Simulation summary

| Formula | Space group | Method | Result |
|---|---|---|---|
| Li2ReCl6 | R-3, No. 148 | r2SCAN+rVV10 | cell volume V (hexagonal axes) 572.9 Å³; number of atoms in the cell 27 |
| Sr2PtAl | Amm2, No. 38 | r²SCAN | unit cell volume 239.9 Å³; number of atoms in the cell 8 |
| In3Ga2As2P3 | R3m, No. 160 | r²SCAN | unit cell volume (hexagonal axes, 30 atoms) 737.1 Å³ |
| FeSnF6 | R-3, No. 148 | r²SCAN | unit cell volume (hexagonal axes, Z = 3) 329.0 Å³ |
| C12H14N2O5 | P-1, No. 2 | r2SCAN+rVV10 | cell volume (Z = 2) 580.1 Å³ |
| CSe2 | C2/c | PET-OMAD-S+D3(BJ) (machine-learned potential) | cell volume V 293.9 Å³; number of atoms in the cell 12 |
| RbPb2Br5 | Cmmm, No. 65 | HSEsol | unit cell volume 611.2 Å³; number of atoms in the cell 16 |
| HgZnS2 | P3m1, No. 156 | Stillinger-Weber (force field) | unit cell volume (4 atoms) 89.25 Å³ |
| TaNbP2 | Imm2, No. 44 | SevenNet-l3i5 (machine-learned potential) | unit cell volume (8 atoms) 128.4 Å³ |
| titanium digermanide | I4/mmm, No. 139 | DFT-LDA | unit cell volume 91.89 Å³; number of atoms in the cell 6 |
| KF3 | P212121 | r²SCAN | cell volume V 253.0 Å³; number of formula units Z 4 |
| KPd2 | Fd-3m, No. 227 | r²SCAN | cell volume V (24 atoms) 478.6 Å³; volume per atom 19.94 Å³ |
| Cs4TlPb3F12 | Im-3m, No. 229 | r²SCAN | volume of the conventional unit cell (Z = 2) 886.8 Å³ |
| rock-salt YS | Fm-3m | PET-MAD-S 1.6 (machine-learned potential) | volume of the unit cell (8 atoms) 169.4 Å³ |
| HfAu2 | I4/mmm, No. 139 | HSE | unit cell volume 110.3 Å³; number of formula units Z 2; volume per atom 18.38 Å³ |
| Ga2B4As3Bi3 | P3m1, No. 156 | r²SCAN | cell volume V 242.7 Å³; number of atoms in the cell 12 |